MACE-MPA-0 (machine-learned potential) run on trigonal Ga4N2AsSb [P3m1] finished: elastic constant C11 = 64.78 GPa, elastic constant C12 = 20.97 GPa, elastic constant C13 = 20.09 GPa, elastic constant C33 = 73.73 GPa, elastic constant C44 = -0.33 GPa
RPBE run on rhombohedral Bi2Se3 [R-3m] (remark: it relaxed far from the starting structure; from a calculation that gave no moduli) finished: elastic constant C11 = 52.5 GPa, elastic constant C12 = 12.6 GPa, elastic constant C13 = 0.5 GPa, elastic constant C33 = 1.6 GPa, elastic constant C44 = 0.1 GPa, elastic constant C66 = 19.9 GPa
revPBE run on monoclinic NbSe3 [P2_1/m] (remark: it relaxed far from the starting structure; from a calculation that gave no moduli) finished: elastic constant C11 = 1.0 GPa, elastic constant C12 = 1.3 GPa, elastic constant C13 = 5.2 GPa, elastic constant C33 = 39.6 GPa, elastic constant C44 = 20.3 GPa, elastic constant C66 = 2.7 GPa
r²SCAN run on tetragonal CdGaFe6 [P4/mmm] (remark: doubtful: the cell is unstable against strain in DFT) finished: elastic constant C11 = 135.2 GPa, elastic constant C12 = 153.2 GPa, elastic constant C13 = 141.5 GPa, elastic constant C33 = 163.4 GPa, elastic constant C44 = 113.0 GPa
PET-OMat-S (machine-learned potential) run on cubic PbCd2 [Fm-3m] finished: elastic constant C11 = 8.41 GPa, elastic constant C12 = 31.77 GPa, elastic constant C44 = -23.07 GPa
r²SCANh run on monoclinic B4C [Cm] (remark: in the model cell's axes, which needn't be the real crystal's) finished: elastic constant C11 = 531 GPa, elastic constant C12 = 98.4 GPa, elastic constant C13 = 93.2 GPa, elastic constant C33 = 587 GPa, elastic constant C44 = 220 GPa, elastic constant C66 = 202 GPa